DFT results

chalcopyrite MgSiP2 | r2SCANh | cell volume (Z = 4) 332.2 Å³
Sn2AuNi5 [#38] | DFT (PBEsol) | cell volume (Z = 2) 214.6 Å³ | volume per atom 13.41 Å³
SnZn3Au4Sr2 [#115] | r2SCAN meta-GGA | cell volume (Z = 1) 221.1 Å³
Re5VB3 [#42] | r2SCAN meta-GGA | cell volume 812.9 Å³ | number of formula units Z 8
V2Bi4O11 [#14] | r2SCAN meta-GGA | cell volume 491.3 Å³ | number of atoms in the cell 34
L12 Au3Pt | DFT (PBE) | cell volume 70.06 Å³ | number of atoms in the cell 4 | volume per atom 17.51 Å³
HfO5C4 [#83] | r2SCAN+rVV10 | cell volume 143.2 Å³ | number of atoms in the cell 10 | volume per atom 14.32 Å³
AlAg3Ni3Ru [#160] | r2SCAN meta-GGA | cell volume (hexagonal axes) 333.3 Å³ | number of formula units Z 3 | volume per atom 13.89 Å³
TiZr2HfN4 [#10] | DFT (PBEsol) | cell volume 88.85 Å³ | number of formula units Z 1
SnInAg [#186] | DFT (PBEsol) | cell volume 142.4 Å³ | number of atoms in the cell 6 | volume per atom 23.74 Å³
In3AgK2Se6 [#15] | vdW-DF3-opt2 | cell volume 2890 Å³ | number of atoms in the cell 96
ordered ZnS0.6Se0.4 [#5] | PET-OMat-S (machine-learned potential) | cell volume 430.1 Å³ | number of atoms in the cell 20 | volume per atom 21.50 Å³
SnZnN2 [#160] | DFT (PBEsol) | cell volume (hexagonal axes) 162.4 Å³ | number of formula units Z 3
HoHO [#216] | r2SCAN meta-GGA | cell volume (12 atoms) 143.3 Å³
SnAlCuSe4 [#82] | HSE06 hybrid DFT | cell volume (Z = 2) 354.6 Å³
InPtPdLa [#186] | r2SCAN meta-GGA | cell volume 176.4 Å³ | number of atoms in the cell 8 | volume per atom 22.05 Å³
NaLiZnBr4 [I-4] | r2SCAN+rVV10 | cell volume 379.0 Å³ | number of formula units Z 2
InSrAsO [#186] | r2SCAN meta-GGA | cell volume 185.5 Å³ | number of formula units Z 2
VCrRh10 [Cm] | SevenNet-0 (machine-learned potential) | cell volume 336.5 Å³ | number of atoms in the cell 24
Be9AlC5 [R-3m] | r2SCAN meta-GGA | cell volume (hexagonal axes) 662.4 Å³ | number of formula units Z 6
In2Nd2BaO7 [#136] | HSE06 hybrid DFT | cell volume 713.8 Å³ | number of atoms in the cell 48
Tl2PdBrCl5 [#107] | r2SCAN meta-GGA | cell volume 483.4 Å³ | number of formula units Z 2
Ag3CsSe2 [#12] | HSE06 hybrid DFT | cell volume 648.5 Å³ | number of formula units Z 4
NiCoRuSi6 [#156] | PET-OMat-S (machine-learned potential) | cell volume (Z = 1) 124.1 Å³
Al5NPAs3 [#8] | PET-OMat-S (machine-learned potential) | cell volume 393.6 Å³ | number of formula units Z 2
CoPtCu2 [P4mm] | EAM (force field) | cell volume 48.54 Å³ | number of atoms in the cell 4
ZnSnO2 [#12] | DFT (PBEsol) | cell volume 207.0 Å³ | number of atoms in the cell 16
Rh6AsP3 [#42] | r2SCAN meta-GGA | cell volume 569.9 Å³ | number of formula units Z 4 | volume per atom 14.25 Å³
Be2SSe [#115] | r2SCAN+D3(BJ) | cell volume 62.23 Å³ | number of formula units Z 1
Rb2KB2Ta3O12 [#38] | DFT (PBEsol) | cell volume 532.6 Å³ | number of atoms in the cell 40
MoV2O5 [#9] | r2SCAN+U | cell volume 350.1 Å³ | number of atoms in the cell 32 | volume per atom 10.94 Å³
WSr3P4 [#61] | r2SCAN meta-GGA | cell volume 1765 Å³ | number of formula units Z 8 | volume per atom 27.58 Å³